First-principles data

Formula & Symmetry & Functional & Result \\
\hline
Al$_2$Ni$_8$Mn & #12 & r2SCAN & site moments (Mn) 3.54 μB \\
EuCaBaSb$_2$ & #36 & r²SCAN+rVV10 & site moments (Eu) 6.93 μB \\
CrInSbO$_6$ & #102 & r²SCAN+U & site moments (Cr) 1.78 μB \\
UScSr$_2$O$_6$ & #14 & r²SCAN+U & site moments (U) 0.89 μB \\
Ca2ZnRhO5 & Cmc21 & r2SCAN & site moments (Rh) 0.47 μB \\
ZnCe$_2$BaS$_5$ & #140 & r2SCAN & site moments (Ce) 0.98 μB \\
C4H10Cl2N2NiO2 & P21/c & r²SCAN+rVV10 & site moments (Ni) 1.65 μB; site moments (Cl) 0.05 μB \\
CrTi$_2$Si$_2$ & #127 & r2SCAN & site moments (Ti) -0.43 μB; site moments (Cr) 1.71 μB \\